DFT results

Q: What does r²SCAN+rVV10 give for recoil-free γ-ray resonance absorption by antimony-121 in Sb5Se [Imm2, orthorhombic]?
A: The average isomer shift relative to InSb is -2.89 mm/s.

Q: What does GFN1-xTB (tight binding) give for ordered Ga0.25Al0.75As0.5P0.5 [Pm, monoclinic] (uniaxial strain ∥ [010]: -4.5%)?
A: The strain energy per atom is 14.26 meV per atom and the stress along the uniaxial loading direction (positive for tension) is -4.843 GPa.

Q: What does SevenNet-l3i5+D3(BJ) (machine-learned potential) give for KNa2P [Fm-3m, cubic]?
A: The B_0 is 28 GPa.

Q: What does r²SCAN+rVV10 give for Pnma Pt3Ge2(001) on P4/nmm Bi2OS2(001) (remark: this method failed a lab check: work of separation)?
A: The work per unit area to separate the interface into two free surfaces is 0.60 J/m².